Calculated properties

At the HSE06 level, RbTcF$_{6}$ [R-3m] shows a theoretical band gap E$_{g}$ of 2.0 eV.
According to r2SCAN, NdMg$_{2}$Ag [Fm-3m] has a Drude plasma frequency of 2.68 eV, an rms band velocity at the Fermi level of 4.01 ×10⁵ m/s and a ρ$_{0}$ × λ of 30.3 ×10⁻¹⁶ Ω m².
At the r2SCAN+D3(BJ) level, Pt2TeSeS2 [P3m1] (m/n superlattice, m = 2, n = 2) shows a formation enthalpy of -0.4 eV per atom.
According to r2SCAN+rVV10, a film of orthorhombic Fe$_{3}$Al$_{2}$Si$_{4}$(010) on hexagonal Ru(10-11), coincidence cell 3 has a work of separation per unit area of 4.67 J m⁻², a shortest interatomic distance across the interface of 2.26 Å and a work function of the film minus that of the substrate of 0.0723 eV.
According to r2SCAN, EuHBr [P4/nmm] has an effective mass of electrons in the (001) plane of 0.48 m0 and a c-axis electron effective mass of 1.4 m0.
According to r2SCAN, RhIr$_{2}$Te$_{6}$ [C2/m] has a Rh 4d PDOS at E$_{F}$ (states/eV/Rh atom) of 0.39, an Ir 5d PDOS at E$_{F}$ (states/eV/Ir atom) of 0.17, a Te 5s PDOS at E$_{F}$ (states/eV/Te atom) of 0.025 and a Te 5p PDOS at E$_{F}$ (states/eV/Te atom) of 0.16.
At the r2SCAN level, IrCu$_{4}$Zn$_{3}$ [Immm] shows a Drude plasma frequency of 5.67 eV, an rms band velocity at the Fermi level of 7.46 ×10⁵ m/s, a ρ$_{0}$ × λ of 12.1 ×10⁻¹⁶ Ω m², a smallest principal plasma frequency of 5.28 eV, a maximum plasma frequency of 5.91 eV and a ρλ product along the best axis of 11.1 ×10⁻¹⁶ Ω m².
At the r2SCAN+rVV10 level, Cu$_{3}$Te$_{4}$ [C2/m] shows a R at λ = 450 nm of 45 %, a R at λ = 550 nm of 49 %, a R at λ = 633 nm of 56 % and a R at λ = 650 nm of 58 %.
At the r2SCAN+U ΔSCF, scaled to measurement level, BaGdO$_{2}$F [Imma] shows an est. first 4f-to-5d transition energy of Ce(III) in absorption of 2.90 eV.
At the PBEsol level, Ag$_{2}$Cu$_{3}$Al$_{2}$ [C2/m] (-1% axial strain in the [001] direction) shows a lowest zone-center optical phonon frequency (negative if imaginary) of 83.24 cm-1.
According to HSE06+SOC, negative charge carriers (e⁻) in Ag$_{2}$Si$_{2}$O$_{5}$ [Pbcn] has a thermopower at 900 K for a doping level of 1e+18 cm⁻³ of -576 μV K⁻¹, a thermopower at 900 K for a doping level of 1e+19 cm⁻³ of -379 μV K⁻¹, a thermopower at 900 K for a doping level of 1e+20 cm⁻³ of -191 μV K⁻¹ and a thermopower at 900 K for a doping level of 1e+21 cm⁻³ of -61 μV K⁻¹.
At the r2SCAN+rVV10 level, Rb$_{2}$Hg$_{2}$PdBr$_{8}$ [C2/m] shows a modulus of rigidity of 7.9 GPa, a modulus of elasticity of 20.4 GPa, a Poisson's ratio of 0.30, a density ρ of 5.41 g/cm³, a hydrostatic bulk modulus of 16.2 GPa and an elastic anisotropy index Aᵁ of 0.96.
At the r2SCAN level, a (011)-oriented Bi$_{6}$Zn$_{2}$Ru$_{8}$O$_{27}$ surface [C2] shows a surface formation energy of 1.1 J m⁻².
According to PBEsol, MgIn2HfO6 [R-3] has a theoretical band gap E$_{g}$ of 2.5 eV.
At the HSE06 level, TlAlPo$_{2}$ [I4/mcm] shows a theoretical band gap E$_{g}$ of 0.6 eV.
At the r2SCAN+rVV10 level, a film of tetragonal AlInP$_{2}$(100) [zincblende (110)] on cubic SrTiO$_{3}$(100), coincidence cell 4 shows a work of separation per unit area of 1.03 J m⁻², a shortest interatomic distance across the interface of 1.86 Å and an interface dipole potential step ΔV of 1.20 eV.
According to r2SCAN+rVV10, Pd(001) on ZrO2(101) (tetragonal zirconia structure) (remark: this method failed a lab check: a work of adhesion's change between two substrates) has an interface separation energy of 1.36 J m⁻², an interfacial work of adhesion (bounded above by 2γ of the metal) of 1.36 J m⁻² and an angle of contact of 110 degrees.
At the r2SCAN level, WMn$_{4}$SiB$_{2}$ [I4/mcm] shows a cell volume per atom of 11 Å3/atom.
At the HSEsol+SOC level, ZrVSb [I4/mmm] shows a theoretical band gap E$_{g}$ of 0.0 eV.
According to r2SCAN, Pd3In2S2 [R-3m] has a worst-axis ρ$_{0λ}$ of 42.0 ×10⁻¹⁶ Ω m².
At the r2SCAN level, Ba$_{2}$RuO$_{5}$ [I4mm] (remark: signs depend on the cell's orientation) shows a d$_{15}$ of -12.6 pC/N, a d$_{31}$ of 0.3 pC/N and a d$_{33}$ of -15.4 pC/N.
At the HSE06+SOC level, CdInSbS [R3m] shows a Seebeck coefficient S$_{a}$ of the undoped material at room temperature of 49 μV K⁻¹, a Seebeck coefficient S$_{a}$ of the undoped material at 600 K of 65 μV K⁻¹, a Seebeck coefficient S$_{a}$ of the undoped material at 900 K of 59 μV K⁻¹, a S$_{c}$ (undoped, 300 K) of -205 μV K⁻¹, a S$_{c}$ (undoped, 600 K) of -210 μV K⁻¹ and a S$_{c}$ (undoped, 900 K) of -208 μV K⁻¹.
At the r2SCAN+rVV10 level, Cs$_{2}$ZrBi$_{2}$ [Ibam] shows an electric field gradient V$_{zz}$ at Cs of -3.20 ×10²¹ V/m², an asymmetry parameter η of the Cs EFG tensor of 0.74, an absolute value of eQV_zz/h at the cesium nucleus of 0.266 MHz, a frequency of the uppermost Cs NQR line of 0.054 MHz, an electric field gradient V$_{zz}$ at Zr of -6.66 ×10²¹ V/m² and an asymmetry parameter η of the Zr EFG tensor of 0.10.
At the r2SCAN level, ScRh4Sn3 [I4/mmm] shows a worst-axis ρ$_{0λ}$ of 27.3 ×10⁻¹⁶ Ω m².